Calculated properties

At the HSE level, the (Al_Ga + Ge_Ga) complex in α-GaN shows a net magnetic moment of the defect with charge +1 of 0 μ_B.
According to HSE, the (F_O + V_Hf) complex in HfO2 in No. 29 (remark: F_O–v_Hf can rearrange into a lower defect) has a net magnetic moment of the defect with charge -1 of 0 μ_B and a net magnetic moment of the defect with charge -3 of 0 μ_B.
According to HSE, the (Ca_Zr + Sc_Zr) complex in monoclinic ZrO2 (remark: the host may rearrange around Ca_Zr–Sc_Zr(0)) has a net magnetic moment of the defect with charge 0 of 1 μ_B.